Simulation summary

According to PBE0, the Sn_{Ga}-V_{Ga} associate in monoclinic Ga₂O₃ (remark: Sn_Ga–v_Ga can rearrange into a lower defect; v_Ga can rearrange into a lower defect) has an association energy for (Sn_{Ga}-V_{Ga})⁰ formed from Sn_{Ga}⁺ + V_{Ga}⁻ (energy cost of separating the pair) of 0.84 eV and an association energy for (Sn_{Ga}-V_{Ga})²⁻ formed from Sn_{Ga}⁺ + V_{Ga}³⁻ (energy cost of separating the pair) of 1.54 eV.
At the r2SCAN level, the Mg_{Zn}-Fᵢ associate in InGaZnO₄ (P2/m) (alloy with ordered site occupancy) (remark: Mg_Zn–F_i can rearrange into a lower defect; F_i can rearrange into a lower defect) shows an association energy for (Mg_{Zn}-Fᵢ)⁰ formed from Mg_{Zn}⁰ + Fᵢ⁰ (energy cost of separating the pair) of 0.28 eV and an association energy for (Mg_{Zn}-Fᵢ)⁻ formed from Mg_{Zn}⁰ + Fᵢ⁻ (energy cost of separating the pair) of 0.31 eV.
According to r2SCAN, the Ca_{Ga}-Beᵢ associate in GaN has an association energy for (Ca_{Ga}-Beᵢ)⁺ formed from Ca_{Ga}⁻ + Beᵢ²⁺ (energy cost of separating the pair) of 1.56 eV.
According to PBE0, the B_{Si}-F_{O} associate in Si₂N₂O (Cmc2₁) (remark: B_Si–F_O(-2) is lower with its parts further apart; the host may rearrange around B_Si–F_O(-2)) has an association energy for (B_{Si}-F_{O})²⁻ formed from B_{Si}⁻ + F_{O}⁻ (energy cost of separating the pair) of -1.47 eV.
According to HSE06, Sn on Si's site next to interstitial Li in diamond cubic Si (Fd-3m) has an association energy for Fermi energy at the valence band edge (energy cost of separating the pair) of 0.06 eV, an association energy for Fermi energy at mid-gap (energy cost of separating the pair) of 0.06 eV, an association energy for Fermi energy at the conduction band edge (energy cost of separating the pair) of 0.06 eV and an association energy for neutral pair from neutral constituents (energy cost of separating the pair) of 0.06 eV.
According to r2SCAN, La on Hf's site next to Ta on Hf's site in HfO2 (Pca21) (remark: the host may rearrange around La_Hf–Ta_Hf(+2); the host may rearrange around La_Hf(+1)) has an association energy for (La_{Hf}-Ta_{Hf})²⁺ formed from La_{Hf}⁺ + Ta_{Hf}⁺ (energy cost of separating the pair) of 0.03 eV.
At the PBE0 level, the As_{Ge}-V_{Ge} associate in argutite (GeO₂) (remark: As_Ge–v_Ge can rearrange into a lower defect; v_Ge can rearrange into a lower defect) shows an association energy for (As_{Ge}-V_{Ge})²⁻ formed from As_{Ge}⁺ + V_{Ge}³⁻ (energy cost of separating the pair) of 1.62 eV.
At the HSE06 level, the Zn_{Al}-Cuᵢ associate in sapphire (Al₂O₃) (remark: Zn_Al–Cu_i(+2) can rearrange into a lower defect; Zn_Al–Cu_i can rearrange into a lower defect) shows an association energy for (Zn_{Al}-Cuᵢ)²⁺ formed from Zn_{Al}⁰ + Cuᵢ²⁺ (energy cost of separating the pair) of 1.31 eV.